According to DFT-HSE06, ZrGeTeSe3 (#36) has a calculated min. direct gap of 0.97 eV, a calculated E_gap with SO coupling of 0.90 eV and a calculated minimum vertical band gap in the presence of SOC of 0.92 eV.

According to r2SCAN+DMFT at 600 K with a fixed double counting, paramagnetic, NbV4CrAu2 (#115) (double counting: fixed, bands: r2scan, kelvin: 600) has a DMFT gap in the paramagnetic phase of 0.0 eV, a largest screened local moment along one axis from paramagnetic DMFT of 1.16 μ_B and a largest DMFT instantaneous on-site magnetic moment (z component) of 2.32 μ_B.

At the DFT-r2SCAN level, Pd9SnGe2 (#123) shows a formation energy per atom of -0.40 eV/atom.

At the DFT-r2SCAN level, Sc2FeSi2 (P4/mbm) shows a volume per atom of 16.4 Å^3/atom.